Simulation summary

We ran r²SCAN on BaTi$_2$O$_5$ (No. 62) and found that its ΔE$_{hull}$ is 1 meV atom⁻¹, its cohesive energy E$_c$ is 6.60 eV atom⁻¹ and its calculated density is 4.72 g/cm^3. When BaTi2O5 (monoclinic, C2) is measured, the density is 5.2 g/cm³ (single crystal).
When Ba$_2$CeBe$_2$P$_4$ (No. 12) is calculated with r²SCAN, the m$_e$*[010] is 4.2 m0, the electron effective mass at 5° from the c axis is 21 m0 and the effective electron mass at 5° to the a* axis is 36 m0.